Computed values

HSE06@PBE gives scheelite-type PbMoO4 a calculated energy gap of 3.8 eV. HSEsol predicts that B3 BeTe (-0.8% biaxial strain in the (001) plane) has a calculated energy gap of 2.5 eV. In experiments on unstrained BeTe (F-43m), the band gap is 2.8 eV (indirect). HSE06@PBE gives Cs2HF (space group R-3m, no. 166) a calculated energy gap of 4.2 eV. HSE06 hybrid DFT predicts that delafossite AuAlO2 (space group R-3m, no. 166) has a calculated energy gap of 1.7 eV. r2SCAN meta-GGA predicts that Pt8Ga3Ge (space group Pm) has a calculated energy gap of 0.0 eV. HSE06 hybrid DFT gives Na2WO4 (space group C2/c, no. 15) a calculated energy gap of 5.4 eV. HSE06+D3 predicts that ScSeBr (space group P21/m, no. 11) has a calculated energy gap of 2.7 eV. HSE06 hybrid DFT gives Pb2Mg5Se7 (space group R-3m, no. 166) a calculated energy gap of 1.0 eV.